r2SCAN+rVV10 gives cubic RhBi3 (Im-3, no. 204) a mass per unit volume of 10.74 g/cm3, an energy above the convex hull of competing phases of 1 meV atom⁻¹, a cohesive energy of 3.51 eV atom⁻¹ and a N(EF) of 0.06 per eV per atom. When RhBi3 (β) is measured, the density is 10.7 g/cm³ (metastable phase, pycnometric).
r2SCAN+rVV10 gives amorphous Zn40In34Sn26 oxide (remark: a learned potential made the glass) a dens. of 6.44 g/cm3.
r2SCAN+rVV10 predicts that a-Ge36Te28Se36 (remark: a learned potential made the glass) has a mass density ρm of 4.856 g/cm3, a Young's modulus E of 22.432 GPa, an average coordination number Z of 2.747, a mean bond length ⟨d⟩ of 2.506 Å and an E_form of -0.092 eV atom⁻¹.
DFT (r2SCAN) predicts that trigonal BaLaPd2Sb2 (P-3m1, no. 164) has a mass per unit volume of 7.26 g/cm3, an energy above the convex hull of competing phases of -21 meV atom⁻¹, a cohesive energy of 4.38 eV atom⁻¹ and a N(EF) of 0.27 per eV per atom.
DFT (r2SCAN) gives orthorhombic Zr36Cd18N19 (Amm2, no. 38) a mass per unit volume of 7.53 g/cm3, an energy above the convex hull of competing phases of 21 meV atom⁻¹, a cohesive energy of 5.42 eV atom⁻¹ and a N(EF) of 0.48 per eV per atom.
r2SCAN+rVV10 gives amorphous Sb45Te55 (remark: a learned potential made the glass) a mass density ρm of 5.880 g/cm3, a Young's modulus E of 21.036 GPa, an average coordination number Z of 2.673, a mean bond length ⟨d⟩ of 2.897 Å and an E_form of 0.011 eV atom⁻¹.
DFT (r2SCAN) gives monoclinic GaAl6NSb6 (Cm, no. 8) a mass per unit volume of 4.505 g/cm3, an average nearest-neighbor distance of 2.451 Å, a lattice parameter a of 17.87 Å, a cell length b of 4.217 Å, a c of 10.23 Å and an angle β between the conventional lattice vectors a and c of 111.1 deg.
DFT (r2SCAN) gives monoclinic Nd2Tb4O8(O2) (C2/c, no. 15) a mass per unit volume of 7.27 g/cm3 and an energy above the convex hull of competing phases of 117 meV atom⁻¹.
DFT (r2SCAN) predicts that cubic Ba4MnNb3O12 (Im-3m, no. 229) has a mass per unit volume of 6.40 g/cm3, an energy above the convex hull of competing phases of 21 meV atom⁻¹, a cohesive energy of 6.30 eV atom⁻¹ and a N(EF) of 0.17 per eV per atom.
r2SCAN+rVV10 gives monoclinic Ba3AsN (C2/m, no. 12) a mass per unit volume of 5.52 g/cm3.
r2SCAN+rVV10 predicts that a-(SiO2)0.55(GeO2)0.27(MgO)0.18 (remark: a learned potential made the glass) has a mass density ρm of 2.906 g/cm3, a Young's modulus E of 66.475 GPa, a mean cationic coordination number ⟨CN⟩ of 4.131, a mean bond length ⟨d⟩ of 1.734 Å and an E_form of -2.598 eV atom⁻¹.
r2SCAN+rVV10 predicts that a-(SnO2)0.629(Ga2O3)0.143(SiO2)0.229 (remark: a learned potential made the glass) has a mass density ρm of 5.502 g/cm3, a Young's modulus E of 120.508 GPa, a mean cationic coordination number ⟨CN⟩ of 5.234, a mean bond length ⟨d⟩ of 1.967 Å and an E_form of -2.024 eV atom⁻¹.